Q: What does r2SCAN+rVV10 give for NaPtGa2 [Pnma]?
A: The volume of the unit cell is 290.1 Å³, the number of atoms in the cell is 16 and the volume per atom is 18.13 Å³.

Q: What does PBE0 give for HfAg [P4/nmm]?
A: The volume of the unit cell (4 atoms) is 78.44 Å³ and the volume per atom is 19.61 Å³.

Task: estimate the MACE-MPA-0 (machine-learned potential) result for GdO [R3m].
Answer: volume of the unit cell (hexagonal axes) 115.9 Å³, number of atoms in the cell 6 and volume per atom 19.32 Å³

Task: estimate the r2SCANh+SOC result for CaZn3Bi2N6 [P1].
Answer: volume of the unit cell (12 atoms) 175.6 Å³

Task: estimate the rigid-ion Morse (force field) result for SnSiO4 [Cc] (remark: doubtful: it relaxed to a cell whose proportions differ from the given one's by over 8%).
Answer: volume of the unit cell 395.4 Å³ and number of formula units Z 4

Task: estimate the GGA-PBEsol result for Co2TiAl4 [Cm].
Answer: volume of the unit cell (14 atoms) 185.7 Å³ and volume per atom 13.26 Å³

Q: What does PET-MAD-S 1.6 (machine-learned potential) give for Ba2InTaO6 [P4/mmm]?
A: The volume of the unit cell is 144.2 Å³ and the number of formula units Z is 1.

Q: What does PET-OMat-S (machine-learned potential) give for MgCoPd2B [P4/mmm]?
A: The volume of the unit cell is 67.34 Å³ and the number of formula units Z is 1.

Task: estimate the SevenNet-l3i5 (machine-learned potential) result for Zn4SeO3 [Amm2].
Answer: volume of the unit cell (16 atoms) 245.7 Å³

Task: estimate the r²SCAN result for Pd.
Answer: volume of the unit cell (4 atoms) 60.33 Å³ and volume per atom 15.08 Å³

Q: What does GGA-PBEsol give for zincblende CdS?
A: The volume of the unit cell is 198.4 Å³ and the number of formula units Z is 4.

Task: estimate the r²SCAN result for BaSrNiBiO6 [I-4m2].
Answer: volume of the unit cell (20 atoms) 264.9 Å³

Task: estimate the r²SCAN result for L21 Co2MnAl.
Answer: volume of the unit cell 181.4 Å³, number of atoms in the cell 16 and volume per atom 11.34 Å³

Task: estimate the r²SCAN result for Np2Pt2In [P4/mbm].
Answer: volume of the unit cell (Z = 2) 227.7 Å³

Q: What does r²SCAN give for NaCl?
A: The volume of the unit cell is 175.0 Å³ and the number of formula units Z is 4.

Q: What does GGA-PBEsol give for LiNbNCl [P-6m2]?
A: The volume of the unit cell (8 atoms) is 105.7 Å³.